Simulation summary

compound & space group & theory & remark & result \\
\hline
AlHfIrSr & #216 & vdW-DF3-opt1 & - & volume of the conventional unit cell 302.6 Å³; number of atoms in the cell 16 \\
HfTe & #187 & DFT-PBEsol & doubtful: two programs disagree under PBEsol & unit cell volume 45.29 Å³; number of atoms in the cell 2 \\